Computed values

formula & space group & theory & remark & result \\
\hline
Br6CsFrMn2 & P-6m2 & MS1 & not the ground state & net magnetisation 10.00 μB per formula unit \\
As2MnO2Ra2Zn2 & I4/mmm & r²SCAN & - & net magnetic moment 0.00 μB per formula unit \\
B25C6N25 & Pm & rev-vdW-DF2 & - & total spin moment per formula unit 0.00 μB \\
BiO7SbSe & P-3 & r2SCAN+rVV10 & - & total spin moment 0.00 μB/formula unit \\